According to r2SCAN, tetragonal Ge6Mn4Y [I-42m] has an electrons per atom (filled shells, Y 4d) of 2.1, a band centre from the Fermi level (filled shells, Y 4d) of -2.96 eV, an electrons per atom (filled shells, Mn 3d) of 5.9, a band centre from the Fermi level (filled shells, Mn 3d) of -2.35 eV, an electrons per atom (filled shells, Ge 4s) of 1.5 and a band centre from the Fermi level (filled shells, Ge 4s) of -8.78 eV.
At the r2SCAN+rVV10 level, rhombohedral Nb3SeTe7W [R3m] shows an electrons per atom (filled shells, Te 5p) of 4.2, a band centre from the Fermi level (filled shells, Te 5p) of -2.86 eV, an electrons per atom (filled shells, Se 4p) of 4.3 and a band centre from the Fermi level (filled shells, Se 4p) of -3.86 eV.